Computed values

| Compound | Space group | Case | Method | Remark | Result |
|---|---|---|---|---|---|
| La2Rh3Sn5 | Ibam | dilute Mo solute | DFT-r2SCAN | it replaces Rh | ΔH$_{soln}$ (at solute saturation) 1.16 eV; volume difference relative to the pure host 5.2 Å³ per solute atom; magnetic moment m of the solute 1.2 Bohr magnetons |
| NiCoSi$_4$ | #123 | dilute silicon-site carbon | DFT-r2SCAN | - | ΔH$_{soln}$ (at solute saturation) 4.33 eV |
| Bi$_3$Ni | #62 | isolated Cu solute atom | r²SCAN+rVV10 | it replaces Bi | ΔH$_{soln}$ (at solute saturation) 0.61 eV; volume difference relative to the pure host -6.2 Å³ per solute atom |
| orthorhombic SnAg$_3$ | - | isolated Ge solute atom | DFT-r2SCAN | it replaces Sn | ΔH$_{soln}$ (at solute saturation) 0.49 eV; volume difference relative to the pure host -5.5 Å³ per solute atom |
| Ni$_2$GeSi | #11 | isolated Hf solute atom | DFT-r2SCAN | it replaces Si | ΔH$_{soln}$ (at solute saturation) 2.00 eV; volume difference relative to the pure host 8.5 Å³ per solute atom |
| ScB$_9$N | #166 | dilute scandium-site hafnium | DFT-r2SCAN | - | ΔH$_{soln}$ (at solute saturation) 1.40 eV; volume difference relative to the pure host -0.3 Å³ per solute atom |
| ZnPtSc | #63 | isolated Mn solute atom | DFT-r2SCAN | it replaces Sc | ΔH$_{soln}$ (at solute saturation) 0.02 eV; volume difference relative to the pure host -4.2 Å³ per solute atom; magnetic moment m of the solute 4.2 Bohr magnetons |
| ruthenium oxide | #136 | isolated Al solute atom | DFT-r2SCAN | it replaces Ru | ΔH$_{soln}$ (at solute saturation) 0.71 eV; volume difference relative to the pure host -4.4 Å³ per solute atom |
| Ti3Se4 | C2/m | dilute Mn solute | DFT-r2SCAN | it replaces Ti | ΔH$_{soln}$ (at solute saturation) -0.07 eV; volume difference relative to the pure host 1.8 Å³ per solute atom; magnetic moment m of the solute 4.2 Bohr magnetons |
| eta-AuSn4 | Ccce | dilute Fe solute | DFT-r2SCAN | it replaces Au | ΔH$_{soln}$ (at solute saturation) 0.50 eV; volume difference relative to the pure host -10.7 Å³ per solute atom; magnetic moment m of the solute 2.4 Bohr magnetons |
| Ni$_2$BaSi | #59 | isolated Ga solute atom | DFT-r2SCAN | it replaces Si | ΔH$_{soln}$ (at solute saturation) 0.03 eV; volume difference relative to the pure host 3.5 Å³ per solute atom |
| SrCuSn2 | Cmcm | dilute Rh solute | DFT-r2SCAN | it replaces Cu | ΔH$_{soln}$ (at solute saturation) 0.05 eV; volume difference relative to the pure host 0.4 Å³ per solute atom |
| Co$_4$LaCaB$_4$ | #123 | isolated Cu solute atom | DFT-r2SCAN | it replaces Co | ΔH$_{soln}$ (at solute saturation) 1.14 eV; volume difference relative to the pure host -0.6 Å³ per solute atom |